Computed values

crystal & theory & shortest interatomic distance across the interface [angstrom] & dipole potential step across the interface [eV] \\
\hline
hexagonal Zn(10-10) on rhombohedral ZnPdF6(01-12) & r²SCAN+rVV10 & 1.94 & -3.43 \\
R32 Ni3Se2(10-11) on F-43m AlAs(110) & r²SCAN+rVV10 & 2.34 & 0.23 \\